| Crystal | Symmetry | System | Functional | Remark | Result |
|---|---|---|---|---|---|
| C12H8MnN4S2 | C2/c, #15 | - | r2SCAN+rVV10 | - | Mn-site Vzz 9.24 ×10²¹ V/m²; η of the EFG at Mn 0.17; magnitude of CQ(Mn) 73.7 MHz; highest Mn NQR frequency 22.0 MHz; S-site Vzz 20.5 ×10²¹ V/m²; η of the EFG at S 0.11 |
| Tl2PrBiS4 | P2/m | - | HSE06 hybrid DFT | 4f levels left out | theoretical smallest direct band-gap energy Eg,dir 1.73 eV |
| BaIrAl6 | P4/mmm, #123 | - | r2SCAN meta-GGA | - | σ_abs/V for a small spherical nanoparticle in water at λ = 400–700 nm 18 μm²/μm³; σ_abs/V for a small spherical nanoparticle in water at λ = 700–1350 nm 6.1 μm²/μm³ |
| C22H14 | P2_1, #4 | point defect Si(C), 2a (0.45, 0.62, 0.85) | r2SCAN+rVV10 with HSE06 band edges | - | transition level ε(0/-1) measured from the VBM 2.88 eV; transition level ε(0/-1) measured down from the CBM 0.08 eV |